r²SCAN+rVV10 predicts that an YGe₃(010)/NdHg(110) stack has a work of interfacial separation of 2.43 J/m2 and a smallest cross-interface atomic separation of 2.76 Å. r²SCAN + SOC predicts that triclinic RhBi₂ (remark: The undoped crystal's own electrons and holes change the coefficient by 10 μV/K or more up to 10²¹ per cm³ at 300 K, up to 10²¹ at 600 K and up to 10²¹ at 900 K, and the second set's often at heavier doping and lower temperature too. Those values hang on the overlap, and on giving electrons and holes the same relaxation time. HSE06 gives these bands no gap) has an intrinsic S at T = 300 K (DOS scattering model) of -4 μV K⁻¹, an intrinsic S at T = 600 K (DOS scattering model) of -6 μV K⁻¹ and an intrinsic S at T = 900 K (DOS scattering model) of -5 μV K⁻¹. DFT-r2SCAN predicts that WFe₄Ru [No. 216] has a V/N of 12.5 Å³ per atom. r²SCAN+U+rVV10 predicts that NaCaMnCl₅ [No. 15] has an effective mass of electrons along the crystallographic b axis of 1.1 m0, an electron effective mass at 3° from [101̄] of 1.1 m0 and an electron effective mass at 10° from [101] of 1.2 m0.